## ordered GeSe0.75S0.25 [P-1, No. 2], temp. 600 K
r2SCAN+rVV10 results
median speed of heat-carrying phonons along the lowest-κ direction: 1.3 km/s
median lifetime of phonons carrying heat along the worst-conducting direction: 15 ps

## La2Zr2O5Se2 [I4/mmm], at 300 K
DFT-r2SCAN results
median heat-carrier speed in the most thermally conductive direction: 2.2 km/s
median lifetime of phonons carrying heat along the best-conducting direction: 11 ps

## CaSc2S4 [Pnma, No. 62], temp. 600 K
DFT-r2SCAN results
median speed of heat-carrying phonons along the lowest-κ direction: 2.1 km/s
median lifetime of phonons carrying heat along the worst-conducting direction: 2.7 ps

## Ca2NbWN5 [Cmc2_1, No. 36], temp. 300 K
DFT-r2SCAN results
median heat-carrier speed in the most thermally conductive direction: 2.3 km/s
median lifetime of phonons carrying heat along the best-conducting direction: 4.7 ps

## NaLuS2 (sodium lutetium sulfide) [R-3m, No. 166], temp. 600 K
DFT-r2SCAN results
median heat-carrier speed in the most thermally conductive direction: 1.6 km/s
median lifetime of phonons carrying heat along the best-conducting direction: 4.3 ps

## KSmHP3O10 [P-1, No. 2], temp. 300 K
DFT-r2SCAN results
median speed of heat-carrying phonons along the lowest-κ direction: 1.4 km/s
median lifetime of phonons carrying heat along the worst-conducting direction: 7.7 ps

## Nb2C [P-3m1], at 600 K
DFT-r2SCAN results
median speed of heat-carrying phonons along the lowest-κ direction: 2.0 km/s
median lifetime of phonons carrying heat along the worst-conducting direction: 20 ps

## RbKCd2P2 [P-3m1, No. 164], temp. 300 K
r2SCAN+rVV10 results
median speed of heat-carrying phonons along the lowest-κ direction: 1.1 km/s
median lifetime of phonons carrying heat along the worst-conducting direction: 7.3 ps

## Ta4AlC3 [P63/mmc], at 300 K
DFT-r2SCAN results
median heat-carrier speed in the most thermally conductive direction: 1.6 km/s
median lifetime of phonons carrying heat along the best-conducting direction: 48 ps

## ordered Sn0.75Ge0.25S [Pm, No. 6], temp. 300 K
r2SCAN+rVV10 results
median speed of heat-carrying phonons along the lowest-κ direction: 1.5 km/s
median lifetime of phonons carrying heat along the worst-conducting direction: 20 ps

## CaSc2O4 (calcium scandate) [Pnma, No. 62], temp. 600 K
DFT-r2SCAN results
median heat-carrier speed in the most thermally conductive direction: 3.2 km/s
median lifetime of phonons carrying heat along the best-conducting direction: 1.0 ps

## MoI3 (molybdenum triiodide) [P6_3/mcm, No. 193], temp. 600 K
r2SCAN+U+rVV10 results
median speed of heat-carrying phonons along the lowest-κ direction: 0.81 km/s
median lifetime of phonons carrying heat along the worst-conducting direction: 6.7 ps

## SrPt(BO3)2 [R-3, No. 148], temp. 300 K
DFT-r2SCAN results
median speed of heat-carrying phonons along the lowest-κ direction: 1.9 km/s
median lifetime of phonons carrying heat along the worst-conducting direction: 22 ps

## NiPtO4 [Cmmm, No. 65], temp. 300 K
r2SCAN+U results
median heat-carrier speed in the most thermally conductive direction: 3.1 km/s
median lifetime of phonons carrying heat along the best-conducting direction: 22 ps

## Ca2PtO4 [Cmmm, No. 65], temp. 300 K
DFT-r2SCAN results
median speed of heat-carrying phonons along the lowest-κ direction: 2.2 km/s
median lifetime of phonons carrying heat along the worst-conducting direction: 23 ps

## GaVO3 [Cmcm, No. 63], temp. 300 K
r2SCAN+U results
median speed of heat-carrying phonons along the lowest-κ direction: 3.2 km/s
median lifetime of phonons carrying heat along the worst-conducting direction: 10 ps

## Ge3O4 [Pbam], at 600 K
DFT-r2SCAN results
median heat-carrier speed in the most thermally conductive direction: 2.8 km/s
median lifetime of phonons carrying heat along the best-conducting direction: 3.9 ps

## CsFe(SO4)2 [P-3, No. 147], temp. 300 K
r2SCAN+U results
median speed of heat-carrying phonons along the lowest-κ direction: 1.5 km/s
median lifetime of phonons carrying heat along the worst-conducting direction: 4.7 ps

## CuCrZrS4 [Cm], at 300 K
DFT-r2SCAN results
median heat-carrier speed in the most thermally conductive direction: 2.3 km/s
median lifetime of phonons carrying heat along the best-conducting direction: 11 ps

## TlCuZrS3 [Cmcm, No. 63], temp. 300 K
DFT-r2SCAN results
median speed of heat-carrying phonons along the lowest-κ direction: 1.4 km/s
median lifetime of phonons carrying heat along the worst-conducting direction: 25 ps

## ScP2S6 [R3], at 300 K
r2SCAN+rVV10 results
median speed of heat-carrying phonons along the lowest-κ direction: 1.8 km/s
median lifetime of phonons carrying heat along the worst-conducting direction: 20 ps

## SbO(AsO4) [P2_12_12_1, No. 19], temp. 300 K
DFT-r2SCAN results
median speed of heat-carrying phonons along the lowest-κ direction: 2.2 km/s
median lifetime of phonons carrying heat along the worst-conducting direction: 18 ps

## PdTi2S6 [P-1, No. 2], temp. 300 K
r2SCAN+rVV10 results
median speed of heat-carrying phonons along the lowest-κ direction: 1.4 km/s
median lifetime of phonons carrying heat along the worst-conducting direction: 40 ps